{"compound": "ScTi4Se8", "space_group": "C2", "method": "DFT-r2SCAN", "B/G ratio": 1.48, "longitudinal wave velocity [km/s]": 4.53, "shear sound velocity [km/s]": 2.70, "Debye velocity [km/s]": 2.99, "Debye temperature [K]": 317, "theoretical minimum κL [W/(m·K)]": 0.70}
{"compound": "Ba2CaNpS6", "space_group": "P2_1/c", "method": "r2SCAN+rVV10", "E_form [eV atom⁻¹]": -2.00}
{"compound": "PrBi2O4Cl", "space_group": "P4/mmm", "method": "DFT-r2SCAN", "electron effective mass for density of states calculations [m₀]": 0.32, "NC (300 K) [cm⁻³]": 4.5e+18, "ΔE to next CB [eV]": 2.23, "hole effective mass [m₀]": 1.2, "density-of-states mass md* for holes [m₀]": 2.5, "valence band effective density of states Nv at 300 K [cm⁻³]": 1e+20}
{"compound": "Sc2B", "space_group": "P-6m2", "method": "DFT-r2SCAN", "density [g/cm3]": 3.25, "decomposition energy (negative if stable) [meV per atom]": 15, "cohesive energy [eV atom⁻¹]": 5.19, "electronic density of states at the Fermi level N(EF) [per eV per atom]": 0.56}
{"compound": "Zr5Zn", "space_group": "P4/mmm", "method": "DFT-PBEsol", "calculated E_gap [eV]": 0.00}
{"compound": "Fm-3m NdSe(100) on Fm-3m TiC(100)", "method": "r2SCAN+rVV10", "work of separation per unit area [J/m^2]": 1.30, "shortest distance across the interface [Å]": 2.75, "contact potential difference Φ(NdSe) − Φ(TiC) [eV]": -2.07}
{"compound": "Sc3P2Se", "space_group": "P6_3/mmc", "method": "DFT-r2SCAN", "Sc-3d N(EF) per eV per Sc atom": 0.44, "P-3p N(EF) per eV per P atom": 0.035, "Se-4p N(EF) per eV per Se atom": 0.030}
{"compound": "WRh3", "space_group": "P63/mmc", "method": "DFT-r2SCAN", "interband ε2 averaged over 800–2500 nm": 38}